## cesium vanadium bromide (CsVBr3) (No. 194)
r2SCAN+U+rVV10 results
T_MF: 374 K
paramagnetic Curie temperature θ_p: -392 K

## intermetallic V2RhAu (No. 123)
DFT-r2SCAN results
remark: The state that began with all its spins parallel has lost its moments, and lies 62 meV per spin above this order in r2SCAN, which is far less than parallel spins do in the model. So its spins don't follow the model, and none of these values can be relied on
T_MF: 575 K
paramagnetic Curie temperature θ_p: -1190 K
spin wave (SW) bandwidth W_SW: 261 meV

## intermetallic Sc6RhSn2 (No. 189)
DFT-r2SCAN results
T_MF: 311 K
paramagnetic Curie temperature θ_p: 311 K
spin wave (SW) bandwidth W_SW: 242 meV

## 6H-Ba3YIr2O9
DFT-r2SCAN results
T_MF: 34 K
paramagnetic Curie temperature θ_p: 34 K

## Li2TlMnBr6 (R-3)
r2SCAN+U+rVV10 results
T_MF: 18 K
paramagnetic Curie temperature θ_p: -39 K